Task: estimate the DFT-r2SCAN result for tin-119 Mössbauer spectra of La2ScPd3Sn4 (space group P-4m2, #115).
Answer: mean isomer shift against CaSnO3 or SnO2 1.78 mm/s

Q: What does DFT-r2SCAN give for tin-119 Mössbauer spectra of Y2Pt3AuSn4 (space group P-4m2, #115)?
A: The mean isomer shift against CaSnO3 or SnO2 is 1.51 mm/s.

Task: estimate the DFT-r2SCAN result for tin-119 Mössbauer spectra of La2ScPt3Sn4 (space group P-4m2, #115).
Answer: mean isomer shift against CaSnO3 or SnO2 1.67 mm/s

Q: What does DFT-r2SCAN give for tin-119 Mössbauer spectra of Yb5Ni4Sn10 (space group P4/mbm, #127)?
A: The mean isomer shift against CaSnO3 or SnO2 is 1.98 mm/s.

Task: estimate the DFT-r2SCAN result for the 119Sn Mössbauer spectrum of La2Ni3AuSn4 (space group P-4m2).
Answer: mean isomer shift against CaSnO3 or SnO2 1.71 mm/s